{"formula": "Y2La3C", "sg": "P63/mmc, hexagonal", "xc": "isotropic Eliashberg theory in PBEsol", "isotropic Eliashberg T_c [K]": 3.3}
{"formula": "fluorite-type NbH2", "sg": "Fm-3m", "xc": "r2SCAN+rVV10", "D_calc [g cm⁻³]": 6.75, "energy relative to competing phases [meV per atom]": -140, "E_coh per atom [eV/atom]": 4.10, "density of states at the Fermi energy [per eV per atom]": 0.31, "expt.": "cohesive energy = 4.13 eV per atom"}
{"formula": "MoVTaC2", "sg": "R3m, rhombohedral", "xc": "AM05", "theoretical bandgap [eV]": 0.00}
{"formula": "BiSn2Se2I3", "sg": "P3m1", "xc": "r2SCAN+rVV10", "magnetization M [μB per atom]": 0.00}